| Compound | Space group | System | Functional | Remark | Result |
|---|---|---|---|---|---|
| RbTlSiSeS2 | C2/m, monoclinic | - | r2SCAN+rVV10 | - | energy of formation -0.97 eV per atom |
| epsilon-silver vanadium oxide | - | fluorine incorporated on the oxygen sublattice, 4i site at (0.18, 0, 0.02), in equilibrium with the host's decomposition products | r2SCAN with HSE06 band edges | further charges may be stable | formation energy with Fermi level at valence band top (charge +1) -1.29 eV; formation energy with Fermi level at valence band top (charge -1) 2.65 eV |
| Ti2MoSi2 | P4/mbm | W substituting for Mo, 1 in 6 | r2SCAN+rVV10 | - | density of states within about 0.4 eV of the Fermi level 0.444 states/eV per atom |
| MnCuAu4 | C2/m | - | DFT (r2SCAN) | - | nearest neighbours (Cu–Au) 2.70 Å; nearest neighbours (Mn–Au) 2.75 Å |
| C10H24AlN3 | P-1, triclinic | - | r2SCAN+rVV10 | - | mean Bader charge (N) -1.15 e; mean Bader charge (H) 0.00 e; mean Bader charge (Al) 2.37 e; mean Bader charge (C) 0.10 e |
| RhGa2Sn | Cmcm | - | DFT (r2SCAN) | - | states at the Fermi level 0.29 per eV per atom |
| Bi2Cu5B4O14 | P-1, triclinic | - | DFT (r2SCAN) | - | hole mass (at 34° from the normal to the ac plane) 2.5 m_e; hole mass (at 35° from the normal to the bc plane) 12 m_e; hole mass (at 46° from b) 21 m_e |
| MgAgAu4 | C2/m, monoclinic | - | DFT (r2SCAN) | - | elastic constant (C44) 27.9 GPa; elastic constant (C55) 17.5 GPa; elastic constant (C66) 35.0 GPa; elastic constant (C15) 8.2 GPa; elastic constant (C25) -8.4 GPa; elastic constant (C35) -8.8 GPa |
| Tl2Hg4Zn3Sn3O16 | P2, monoclinic | - | hybrid DFT (HSE06) | - | computed band gap 1.25 eV |
| HfPd5Cu2 (100) | I4/mmm, tetragonal | 10.0 Å thick film | DFT (r2SCAN) | - | mean distance to the nearest neighbour 2.611 Å; distance between the film's outermost nuclei 8.068 Å; shortest distance between two atoms 2.532 Å |
| Tl2Sb4S | R-3m, rhombohedral | - | r2SCAN+rVV10 | - | volume 30.5 Å³ per atom |
| RbMgBO3 | P2_13, cubic | free carriers (electrons) | HSE06 with spin–orbit coupling | - | Seebeck coefficient at 300 K (doping 1e+18 per cm³) -405 μV/K; Seebeck coefficient at 300 K (doping 1e+19 per cm³) -214 μV/K; Seebeck coefficient at 300 K (doping 1e+20 per cm³) -68 μV/K |